At the r2SCAN+U level, GdFe3(BO3)4 (P3_121) shows a volumetric strain ΔV/V_0 due to filling with Li of 8.3 %, an average lithium insertion voltage of 1.77 V, a ΔE vs. competing phases (Li-filled host) of 93 meV per atom, a lithium atoms accommodated per host formula unit of 2 and an avg. E_bind per interstitial Li atom of 1.77 eV.